Computed values

MnNi4Zn7 in P-1 was studied in r²SCAN, where its net magnetic moment μ equals 0.0 μ_B/atom.
Within r²SCAN, PtGe3 in Pm-3m is found to have a net magnetic moment μ of 0.0 μ_B/atom.
Within r2SCAN+rVV10, Co<sub>3</sub>MnSe<sub>4</sub> in P-4m2 is found to have a net magnetic moment μ of 0.0 μ_B/atom.
Within PBEsol+SOC, CaO<sub>6</sub>RuSr<sub>2</sub> in I4/m is found to have a net magnetic moment μ of 0.2 μ_B/atom.
Within r²SCAN, V4Ru3Rh in P4/mmm is found to have a net magnetic moment μ of 0.0 μ_B/atom.
Within r²SCAN, PuOTe in P4/nmm is found to have a net magnetic moment μ of 0.0 μ_B/atom.
Hg<sub>2</sub>Li<sub>3</sub>O<sub>6</sub>Pt in C2/m was studied in r²SCAN, where its net magnetic moment μ equals 0.0 μ_B/atom.
Within r²SCAN, Ir<sub>2</sub>O<sub>5</sub>Sr in P-1 is found to have a net magnetic moment μ of 0.0 μ_B/atom.
Within r²SCAN, Ca<sub>4</sub>InRh in F-43m is found to have a net magnetic moment μ of 0.0 μ_B/atom.
CrMg<sub>6</sub>O<sub>8</sub>Zn in P4/mmm was studied in r2SCAN+U, where its net magnetic moment μ equals 0.0 μ_B/atom.
Within r²SCAN, Ac<sub>4</sub>BaNiS<sub>4</sub> in Cmcm is found to have a net magnetic moment μ of 0.0 μ_B/atom.
CoCsI<sub>4</sub>Li in P2<sub>1</sub>/m was studied in r2SCAN+U+rVV10, where its net magnetic moment μ equals 0.0 μ_B/atom.
NbRu<sub>2</sub>Ti<sub>2</sub>V<sub>2</sub>Zr in P-4m2 was studied in GGA-PBEsol, where its net magnetic moment μ equals 0.0 μ_B/atom.
Ni<sub>3</sub>Pt in I4/mmm was studied in LDA, where its net magnetic moment μ equals 0.5 μ_B/atom. As measured, Ni0.75Pt0.25 (alloy) has a saturation moment per atom of 0.44 μB.
CoNb<sub>4</sub>S<sub>8</sub> in P6<sub>3</sub>/mmc was studied in r²SCAN, where its net magnetic moment μ equals 0.0 μ_B/atom.
BiMgIrO6 in P-31c was studied in r²SCAN, where its net magnetic moment μ equals 0.0 μ_B/atom.
Within r2SCAN+rVV10, Br<sub>6</sub>CsPu in R-3m is found to have a net magnetic moment μ of 0.0 μ_B/atom.
Within r2SCAN+rVV10, AlIn<sub>2</sub>MnSe<sub>6</sub> in C2/c is found to have a net magnetic moment μ of 0.4 μ_B/atom.
Within r²SCAN, RbSb<sub>2</sub>Se<sub>4</sub> in P-1 is found to have a net magnetic moment μ of 0.0 μ_B/atom.
Sc12Co6Sb in Im-3 was studied in r²SCAN, where its net magnetic moment μ equals 0.1 μ_B/atom.
Fe<sub>5</sub>Li<sub>3</sub>Na<sub>2</sub>O<sub>10</sub> in R-3m was studied in r2SCAN+U+rVV10 (remark: the magnetic order is undecided), where its net magnetic moment μ equals 0.0 μ_B/atom.
Within HSE06+D3(BJ), Te<sub>2</sub>Ti in Pa-3 is found to have a net magnetic moment μ of 0.7 μ_B/atom.
Within r²SCAN, CoEu<sub>2</sub>O<sub>14</sub>S<sub>2</sub>Te<sub>2</sub> in P-1 is found to have a net magnetic moment μ of 0.6 μ_B/atom.
GaMnNbRu in F-43m ((001)-plane biaxial strain: -3%) was studied in r2SCAN+rVV10, where its net magnetic moment μ equals 0.2 μ_B/atom.